First-principles data

PBEsol+DMFT gives NiRhLu₂ (P4/mmm) an electronic heat capacity coefficient γ of 5.308 mJ/(mol K²).

PBEsol+DMFT gives Co₂RuMgC (P4/mmm) an electronic heat capacity coefficient γ of 28.995 mJ/(mol K²).

PBEsol+DMFT gives Zr2Ti3Ir (R-3m) an electronic heat capacity coefficient γ of 14.832 mJ/(mol K²).

PBEsol+DMFT predicts that L12 Ir₃Ti (Pm3̄m) has an electronic heat capacity coefficient γ of 6.228 mJ/(mol K²).

DFT-r2SCAN predicts that SrHBr (P4/nmm) has an isochoric heat capacity (50 K) of 25.8 J/(mol K), an isochoric heat capacity (100 K) of 41.4 J/(mol K), an isochoric heat capacity (200 K) of 49.8 J/(mol K), an isochoric heat capacity (298 K) of 56.1 J/(mol K), an isochoric heat capacity (600 K) of 67.5 J/(mol K) and an isochoric heat capacity (1000 K) of 71.7 J/(mol K).

PBEsol+DMFT predicts that NbTi₂CN₂ (I4/mmm) has an electronic heat capacity coefficient γ of 5.304 mJ/(mol K²).

PBEsol+DMFT gives GaCo₄Sc₅ (P4/mmm) an electronic heat capacity coefficient γ of 21.11 mJ/(mol K²).

PBEsol+DMFT gives V6RuPd (Pm-3) an electronic heat capacity coefficient γ of 18.360 mJ/(mol K²).